compound  symmetry  system  theory  remark  result
lanthanum americium zirconium oxide (LaAmZr₂O₇)  Imma, No. 74  -  r2SCAN  -  volume per atom 14.1 Å3/atom
FeBrCl₂  Imma, No. 74  -  r2SCAN + spin-orbit coupling  -  anisotropy constant K 0.30 MJ/m³; E_MCA 0.20 meV per magnetic atom
Er(OH)₂Br  P2₁/m, No. 11  -  r2SCAN+rVV10  -  electron effective mass parallel to the layers 1.2 mₑ; conduction-band density-of-states effective mass 1.1 mₑ; Nc at 300 K 3e+19 cm⁻³; energy separation to the next conduction band 0.59 eV; mh 1.7 mₑ; effective hole mass in the layer plane 1.2 mₑ
AgIn3Ga  Cmce  -  r2SCAN  -  n(Ga 4s) per atom summed over filled states 1.2; band center ε_4s − EF of occupied Ga states -5.77 eV; n(Ga 4p) per atom summed over filled states 1.9; band center ε_4p − EF of occupied Ga states -3.46 eV
titanium germanide (TiGe)  Pnma, No. 62  -  r2SCAN  -  formation energy from the elements -0.63 eV per atom
Rb3BrClF  P21/m  -  r2SCAN+rVV10 shifted to the HSE06 gap  -  n(0) 1.55; electronic contribution to the dielectric constant 2.40; index of refraction at 589 nm 1.57; double refraction at long wavelengths 0.008; optical birefringence at 589 nm 0.009; Abbe number Vd 48
Mn₂Rh₂Co₂AlGa  P4̄m2, No. 115  periodic 1/1 multilayer  LDA  -  electronic DOS in a window of about ±0.4 eV centered on the Fermi energy 0.597 states/eV per atom; spin polarization ratio near the Fermi energy 74.44 %; Hill shear modulus 100.5 GPa; polycrystalline Young's modulus (Hill) 263.6 GPa; largest single-site spin moment (m_max) 2.973 Bohr magnetons; magnetocrystalline anisotropy per atom (positive favours an easy axis over an easy plane) 0.001 meV per atom
MnGaF5·2H2O  Imma  -  r2SCAN+U  -  principal EFG component Vzz at the Mn site -3.05 ×10²¹ V/m²; EFG asymmetry parameter η at the Mn site 0.57; modulus of the manganese nuclear quadrupole coupling e²Qq/h 24.3 MHz; Mn NQR frequency ν_NQR (highest line) 6.91 MHz; principal EFG component Vzz at the Ga site 4.49 ×10²¹ V/m²; EFG asymmetry parameter η at the Ga site 0.09
ScPS₄ in bilayer form  -  -  r2SCAN+rVV10  this method failed a lab check: work of separation  work of separation W_sep 0.231 J m⁻²
Sr13Rh2  P-1  (10-3) surface, ending in Sr over Sr11Rh2  r2SCAN  -  surface energy per unit area 0.40 J m⁻²
sodium platinum sulfide (Na₂PtS₃)  C2/m, No. 12  -  r2SCAN  -  distance between the nearest platinum and sulfur atoms 2.41 Å; distance between the nearest sodium and sulfur atoms 2.71 Å
lithium aluminum chromium oxide (Li₉Al₁₃Cr₆O₃₀)  P2/m, No. 10  -  r2SCAN+U  -  bulk modulus 160 GPa
cubic iron trifluoride  Pm3̄m, No. 221  -  r2SCAN+U  -  CB1–CB2 separation within the CBM spin channel 0.00 eV; mh 1.4 mₑ; hole DOS effective mass 11 mₑ; effective DOS Nv (T = 300 K) 9.1e+20 cm⁻³; ΔE to next VB (same spin) 0.00 eV
Ba2SrO3  P-3m1  electrons  HSE06 + spin-orbit coupling  -  peak relaxation-time-normalized power factor at 300 K 11 ×10¹⁰ W/(m K² s); peak relaxation-time-normalized power factor at 600 K 30 ×10¹⁰ W/(m K² s); peak relaxation-time-normalized power factor at 900 K 52 ×10¹⁰ W/(m K² s)
Sc-Ni-Cu-Ag compound Sc₄NiCu₂Ag  R3̄m, No. 166  -  r2SCAN  -  distance between the nearest scandium and nickel atoms 2.68 Å; distance between the nearest scandium and copper atoms 2.76 Å; distance between the nearest scandium and silver atoms 2.88 Å
Sc-Ga-Al compound Sc₄Ga₆Al₇  Im3̄m, No. 229  -  r2SCAN  -  formation energy from the elements -0.41 eV per atom
strontium tin telluride (SrSn₄Te₅)  Immm, No. 71  free holes  HSE06 + spin-orbit coupling  -  peak relaxation-time-normalized power factor at 300 K with S at least 100 μV K⁻¹ in absolute value 4.3 ×10¹⁰ W/(m K² s)
potassium platinum carbide (K₂PtC₂)  P3̄m1, No. 164  -  HSE06 + spin-orbit coupling  -  a-axis Seebeck coefficient αa (undoped, T = 900 K) -832 uV/K; Seebeck coefficient Sc of the undoped material at 900 K 53 uV/K
calcium ruthenium oxide (CaRuO₄)  I4₁, No. 80  V_Ca[0] defect, 24-atom simulation cell  PBEsol+DMFT  -  max. long-lived d moment (PM state) 0.931 Bohr magnetons; maximum instantaneous local moment of a d shell 1.820 Bohr magnetons
cubic Gd₃Ga₅O₁₂ (110)/tetragonal AgAlSe₂ (101) interface  -  -  r2SCAN+rVV10 with HSE06 band edges  4f levels left out  valence band offset Ev(film) − Ev(substrate) -2.54 eV; conduction band offset Ec(film) − Ec(substrate) 0.35 eV
BaSrH2Se  Cmcm  -  r2SCAN shifted to the HSE06 gap  -  refractive index along the a axis at 589 nm 2.16; b-axis refractive index at 589 nm 2.10; refractive index along the c axis at 589 nm 2.15
Ge3SiO8  P3221  neutral Si vacancy, Si-rich  r2SCAN  -  defect formation energy 13.71 eV
CuAu (101) on RuSi (110)  -  -  r2SCAN+rVV10  -  W_sep 2.70 J m⁻²; effective work of adhesion min(W_sep, 2γ_metal) 2.70 J m⁻²; interlayer distance at the interface 2.19 Å
rubidium cobalt neptunium oxide (Rb₂CoNp₃O₁₂)  P1, No. 1  -  r2SCAN+U  -  principal EFG component Vzz at the Co site 4.95 ×10²¹ V/m²; EFG asymmetry parameter η at the Co site 0.26; modulus of the cobalt nuclear quadrupole coupling e²Qq/h 50.3 MHz; Co NQR frequency ν_NQR (highest line) 10.7 MHz